First-principles data

Y₂Cu₂O₂TeSe (P4mm, tetragonal) was studied in HSE06 + spin-orbit coupling, where its undoped electrical conductivity over relaxation time along the a axis at 900 K equals 6.7e-05 ×10¹⁸ per Ω m s and its intrinsic σ/τ along c at 900 K equals 1.8e-05 ×10¹⁸ per Ω m s.